Calculated properties

Y2H2TeSe3 (space group Pm) / rVV10 / conventional cell volume (Z = 1) 206.3 Å³ / volume per atom 25.79 Å³
1T-CNb2S2 (space group #164) / r2SCAN meta-GGA / conventional cell volume (Z = 1) 83.05 Å³
ordered NaBr0.5Cl0.5 (space group #123) / PET-OMAD-S (machine-learned potential) / conventional cell volume (4 atoms) 96.76 Å³
AsKSe2 (space group #9) / vdW-DF-cx / conventional cell volume (Z = 8) 969.9 Å³